Simulation summary

According to r²SCAN+rVV10, BiPrCs$_2$S$_4$ in P2/m (remark: 4f levels left out) has a hull distance of 0.0 meV atom⁻¹, a calculated density of 5.02 g cm⁻³ and a formation energy per atom including spin-orbit coupling of -1.490 eV/atom.

According to r2SCAN meta-GGA, Cd$_4$Ag$_2$Na in I4/mmm has a cadmium electric field gradient (V$_{zz}$) of 7.33 ×10²¹ V/m² and a quadrupole asymmetry parameter for cadmium of 0.66.

According to r²SCAN+U shifted to the HSE06 gap, Mg31NiO32 in Pm-3m has a refractive index in the long-wavelength limit of 1.68, a high-frequency relative permittivity of 2.83, a RI at 589 nm of 1.70, an Abbe no. of 70, a direct optical absorption onset E$_{onset}$ at 1 μm⁻¹ of 6.15 eV and a computed onset–gap separation (E$_{onset}$ − E$_{gap}$) of 0.44 eV.

At the r2SCAN meta-GGA level, In$_4$AuSr in Cmcm shows a 11 component of the elastic stiffness tensor in Voigt notation of 88.2 GPa, a 12 component of the elastic stiffness tensor in Voigt notation of 29.9 GPa, a 13 component of the elastic stiffness tensor in Voigt notation of 48.8 GPa, a 22 component of the elastic stiffness tensor in Voigt notation of 99.5 GPa, a 23 component of the elastic stiffness tensor in Voigt notation of 25.2 GPa and a 33 component of the elastic stiffness tensor in Voigt notation of 75.9 GPa.